Simulation summary

We ran r2SCAN on KTaB2O6 in Pmn21 and found that its magnetic moment per formula unit is 0.00 μB. We ran r²SCAN+rVV10 on monoclinic PbY2Te4 in P2/m, monoclinic and found that its magnetic moment per formula unit is 0.00 μB.